Computed values

- SrNiF5 (P212121): r2SCAN+U electron effective mass for density of states calculations 13 m_0, effective density of states at the conduction band edge at 300 K 1.2e+21 per cm³, energy separation to the next conduction band of the same spin 0.00 eV, energy separation to the opposite-spin conduction band minimum 1.53 eV, effective hole mass 3.9 m_0, hole density-of-states effective mass 2.3 m_0